crystal & space group & theory & result \\
\hline
Hf2NiSb & P21/m & DFT-r2SCAN & energy above hull 32 meV/atom; cohesive energy 5.54 eV/atom; states at Fermi level 0.68 per eV per atom; unenhanced Sommerfeld coefficient 6.40 mJ/(mol K²); density 11.61 g/cm³; formation energy with spin-orbit coupling -0.558 eV/atom \\
Y₂Co₃Ru & P6₃/mmc & DFT-r2SCAN & energy above hull 47 meV/atom; cohesive energy 4.94 eV/atom; states at Fermi level 0.60 per eV per atom; unenhanced Sommerfeld coefficient 8.52 mJ/(mol K²); density 7.85 g/cm³ \\
Hf₄Ru₂In₅ & P2/m & DFT-r2SCAN & energy above hull 57 meV/atom; cohesive energy 4.97 eV/atom; states at Fermi level 0.52 per eV per atom; unenhanced Sommerfeld coefficient 13.5 mJ/(mol K²); density 10.76 g/cm³; formation energy with spin-orbit coupling -0.421 eV/atom \\
V₂MnPd₉ & P4/mmm & DFT-r2SCAN & energy above hull 6 meV/atom; cohesive energy 4.43 eV/atom; states at Fermi level 0.71 per eV per atom; unenhanced Sommerfeld coefficient 20.0 mJ/(mol K²); density 10.51 g/cm³ \\
MgZnSn & P6₃mc & DFT-r2SCAN & energy above hull 64 meV/atom; cohesive energy 2.23 eV/atom; states at Fermi level 0.24 per eV per atom; unenhanced Sommerfeld coefficient 1.68 mJ/(mol K²); density 5.46 g/cm³; formation energy with spin-orbit coupling -0.084 eV/atom \\
Ta₅Mo₄ & I4/mmm & DFT-r2SCAN & energy above hull 21 meV/atom; cohesive energy 7.09 eV/atom; states at Fermi level 0.64 per eV per atom; unenhanced Sommerfeld coefficient 13.50 mJ/(mol K²); density 14.13 g/cm³; formation energy with spin-orbit coupling -0.171 eV/atom \\
Fe₃Ni₂Rh & Cmmm & DFT-r2SCAN & energy above hull 74 meV/atom; cohesive energy 4.88 eV/atom; states at Fermi level 0.85 per eV per atom; unenhanced Sommerfeld coefficient 12.00 mJ/(mol K²); density 9.00 g/cm³ \\
ZrCuAg & P6̄m2 & DFT-r2SCAN & energy above hull 81 meV/atom; cohesive energy 4.21 eV/atom; states at Fermi level 0.63 per eV per atom; unenhanced Sommerfeld coefficient 4.44 mJ/(mol K²); density 8.61 g/cm³ \\
Rb₂AlNp₃O₁₂ & R3̄m & DFT-r2SCAN & energy above hull 57 meV/atom; cohesive energy 5.73 eV/atom; states at Fermi level 0.71 per eV per atom; unenhanced Sommerfeld coefficient 30.2 mJ/(mol K²); density 6.15 g/cm³; formation energy with spin-orbit coupling -2.881 eV/atom \\
NiPt₅Cu₄ & P4/mmm & DFT-r2SCAN & energy above hull 19 meV/atom; cohesive energy 5.02 eV/atom; states at Fermi level 0.68 per eV per atom; unenhanced Sommerfeld coefficient 16.0 mJ/(mol K²); density 15.95 g/cm³; formation energy with spin-orbit coupling -0.141 eV/atom \\
V₂MoPd₉ & P4/mmm & DFT-r2SCAN & energy above hull 38 meV/atom; cohesive energy 4.50 eV/atom; states at Fermi level 0.66 per eV per atom; unenhanced Sommerfeld coefficient 18.8 mJ/(mol K²); density 10.81 g/cm³ \\
Fe₃Ni & P4/mmm & DFT-r2SCAN & energy above hull 25 meV/atom; cohesive energy 4.70 eV/atom; states at Fermi level 0.56 per eV per atom; unenhanced Sommerfeld coefficient 5.24 mJ/(mol K²); density 8.11 g/cm³ \\
Nb₂IrGa₃ & P6₃/mmc & DFT-r2SCAN & energy above hull 0.0 meV/atom; cohesive energy 5.26 eV/atom; states at Fermi level 0.40 per eV per atom; unenhanced Sommerfeld coefficient 5.64 mJ/(mol K²); density 10.61 g/cm³; formation energy with spin-orbit coupling -0.510 eV/atom \\
HfNi₄B₄ & P4₂/nmc & DFT-r2SCAN & energy above hull 123 meV/atom; cohesive energy 5.95 eV/atom; states at Fermi level 0.44 per eV per atom; unenhanced Sommerfeld coefficient 9.36 mJ/(mol K²); density 9.05 g/cm³; formation energy with spin-orbit coupling -0.424 eV/atom \\
ordered BaAg₂In₀.₅Ga₁.₅ & P4̄m2 & DFT-r2SCAN & energy above hull 56 meV/atom; cohesive energy 2.96 eV/atom; states at Fermi level 0.61 per eV per atom; unenhanced Sommerfeld coefficient 7.20 mJ/(mol K²); density 7.04 g/cm³ \\
Nb₂V₄Sn₃C₃ & C2/c & DFT-r2SCAN & energy above hull 45 meV/atom; cohesive energy 5.75 eV/atom; states at Fermi level 0.52 per eV per atom; unenhanced Sommerfeld coefficient 14.8 mJ/(mol K²); density 7.53 g/cm³; formation energy with spin-orbit coupling -0.403 eV/atom \\
Pd₃CuAg₂ & Cmmm & DFT-r2SCAN & energy above hull 37 meV/atom; cohesive energy 3.71 eV/atom; states at Fermi level 0.43 per eV per atom; unenhanced Sommerfeld coefficient 6.06 mJ/(mol K²); density 10.96 g/cm³ \\
ordered SnTe₀.₈S₀.₂ & I4/mmm & r²SCAN+rVV10 & energy above hull 56 meV/atom; cohesive energy 3.32 eV/atom; states at Fermi level 0.05 per eV per atom; unenhanced Sommerfeld coefficient 0.22 mJ/(mol K²); density 6.22 g/cm³; formation energy with spin-orbit coupling -0.262 eV/atom \\
La₁₀Ge₃Bi₃ & P6̄2m & DFT-r2SCAN & energy above hull 72 meV/atom; cohesive energy 4.49 eV/atom; states at Fermi level 0.65 per eV per atom; unenhanced Sommerfeld coefficient 24.3 mJ/(mol K²); density 7.08 g/cm³; formation energy with spin-orbit coupling -0.873 eV/atom \\
Hf₃Fe₂Ni & P4/mmm & DFT-r2SCAN & energy above hull 64 meV/atom; cohesive energy 5.74 eV/atom; states at Fermi level 0.51 per eV per atom; unenhanced Sommerfeld coefficient 7.20 mJ/(mol K²); density 12.43 g/cm³; formation energy with spin-orbit coupling -0.242 eV/atom \\
Co₆Ni₅Ir & Cmmm & DFT-r2SCAN & energy above hull 21 meV/atom; cohesive energy 4.90 eV/atom; states at Fermi level 0.78 per eV per atom; unenhanced Sommerfeld coefficient 22.2 mJ/(mol K²); density 10.52 g/cm³; formation energy with spin-orbit coupling -0.002 eV/atom \\
Ni₂BiAs & Pbcm & DFT-r2SCAN & energy above hull 68 meV/atom; cohesive energy 3.73 eV/atom; states at Fermi level 0.58 per eV per atom; unenhanced Sommerfeld coefficient 5.44 mJ/(mol K²); density 10 g/cm³; formation energy with spin-orbit coupling -0.088 eV/atom \\
Pu₂TcPt₃Si₄ & P4̄m2 & DFT-r2SCAN & energy above hull 0.0 meV/atom; cohesive energy 5.83 eV/atom; states at Fermi level 0.51 per eV per atom; unenhanced Sommerfeld coefficient 11.9 mJ/(mol K²); density 12.28 g/cm³; formation energy with spin-orbit coupling -0.978 eV/atom \\
SrPd₂Sn₂ & I4/mmm & DFT-r2SCAN & energy above hull 26 meV/atom; cohesive energy 4.02 eV/atom; states at Fermi level 0.52 per eV per atom; unenhanced Sommerfeld coefficient 6.15 mJ/(mol K²); density 7.48 g/cm³; formation energy with spin-orbit coupling -0.717 eV/atom \\